At the HSE06 with spin-orbit coupling level, PbCO3 [P3221] shows a difference between the minimum direct gap and the fundamental gap (HSE06+SOC) of 0.11 eV, a valence-band-edge valley splitting calculated with HSE06 of 14 meV and a Rashba contribution to the spin texture at the conduction band edge (HSE06) of 16 %.